DFT results

Formula, Symmetry, System, Functional, Result
LaPSe4, P2_1/m, -, r2SCAN+rVV10, bulk over shear modulus 2.70; longitudinal sound speed 2.65 km/s; transverse sound speed 1.32 km/s; mean sound speed 1.48 km/s; Debye temperature 144 K; minimum lattice thermal conductivity 0.31 W/(m K)
Ti2CSb, R-3m, -, DFT-r2SCAN, interband ε2 (0.5 eV) 61; interband ε2 (0.75 eV) 39; interband ε2 (1 eV) 18; interband ε2 (1.25 eV) 20; interband ε2 (1.5 eV) 22; interband ε2 (2 eV) 19
LaSi3, Pmmn, -, DFT-r2SCAN, computed band gap 0.0 eV
Mg4CdZnSe6, P2/m, -, HISS, computed smallest direct gap 2.204 eV
Y5Rh4In, P4/mmm, -, DFT-r2SCAN, bulk modulus 97 GPa
quadruple perovskite SrCu3Fe4O12, Im-3, (110) surface, DFT-r2SCAN, adsorption energy of O by r2SCAN 2.583 eV; adsorption energy of OOH by r2SCAN 3.49 eV; adsorption energy of O less that of OOH by r2SCAN -0.91 eV
RbCd2BO3BrCl, R3, -, DFT-r2SCAN, density 3.384 g/cm³; mean distance to the nearest neighbour 2.024 Å; lattice constant a 5.258 Å; lattice constant c 29.78 Å; mean distance from Br to its nearest neighbour 2.574 Å; mean distance from Cl to its nearest neighbour 2.470 Å
Ba2RuO2Se2, C2/m, -, DFT-r2SCAN, quadrupole coupling size (Ru) 69.0 MHz; highest NQR line (Ru) 20.5 MHz; field gradient Vzz (O) 4.16 ×10²¹ V/m²; field gradient's asymmetry (O) 0.28; quadrupole coupling size (O) 2.58 MHz; highest NQR line (O) 0.761 MHz
BaGa3Al, I4mm, -, DFT-r2SCAN, volume 23 Å³/atom
Hf6Co4Cu5Au, Amm2, -0.8% uniaxial deformation along [001], DFT-r2SCAN, volume 15 Å³/atom
hexagonal CdS(11-20) with a hexagonal Pd2Ge(10-10) overlayer, -, -, r2SCAN+rVV10, shortest distance across 2.48 Å; interface dipole 0.08 eV
Ba2Sr13, P-1, -, DFT-r2SCAN, cohesive energy 1.81 eV/atom; density 2.76 g/cm³
AgZn2Ga4, P1, -, DFT-r2SCAN, computed band gap 0.0 eV
Cs2LiEuCl6, Fm-3m, -, r2SCAN+rVV10, mean electron effective mass 5.50 m_e
La5MgIr3O16, P-1, -, DFT-r2SCAN, shear modulus 66.8 GPa; Young's modulus 175 GPa; Poisson ratio 0.31; density 8.05 g/cm³; hydrostatic bulk modulus 151 GPa; universal anisotropy index 0.11
SrZn3, R-3m, "(11-20) surface, 4.3 Å film", DFT-r2SCAN, surface energy 0.8 J/m2
SnTa2O6, C2/c, native Sn interstitial (Sn_i), DFT-HSE06, transition level above valence band (+4/+2) 1.45 eV; transition level below conduction band (+4/+2) 1.58 eV
KAgCoCl5, C2/c, -, r2SCAN+U+rVV10, "electrons per atom (filled shells, K 3p) 6.0; band centre from the valence band top (filled shells, K 3p) -11.85 eV; electrons per atom (filled shells, Ag 4d) 9.5; band centre from the valence band top (filled shells, Ag 4d) -3.24 eV; electrons per atom (filled shells, Co 3d) 7.2; band centre from the valence band top (filled shells, Co 3d) -3.11 eV"
SrYAuTe3, Pnma, -, r2SCAN+rVV10 shifted to the HSE06 gap, computed onset above band gap 0.13 eV; onset of direct absorption at 10 per μm 2.44 eV; direct absorption at 589 nm 5.2 per μm; efficiency of an ideal solar cell 0.5 μm thick by direct absorption 26.2 %
AuSnF6, P-1, -, r2SCAN+rVV10, elastic constant (C45) 0.3 GPa; elastic constant (C46) 5.9 GPa; elastic constant (C56) 8.0 GPa
CaNiIrP2, I-4m2, -, DFT-r2SCAN, computed band gap with spin-orbit coupling 0.00 eV
BaPt(PO4)2, C2/m, "(110) surface, terminated by O over P, O and 2 O", DFT-r2SCAN, surface energy 1.4 J/m2
Mg8Mn, I4/mmm, -, DFT-r2SCAN, mean Bader charge (Mg) 0.50 e; mean Bader charge (Mn) -4.02 e
CaAl2O4 (monocalcium aluminate), P2_1/m, -, DFT-r2SCAN, distance to the next valence band 0.33 eV